{"compound": "cristobalite-type boron arsenate", "space_group": "I-4", "system": "pressurized to 5 GPa", "method": "DFT (LDA)", "electron effective mass [m_e]": 0.62}
{"compound": "rock salt rubidium fluoride", "system": "pressurized to 3 GPa", "method": "DFT-PBEsol", "electron effective mass [m_e]": 0.45}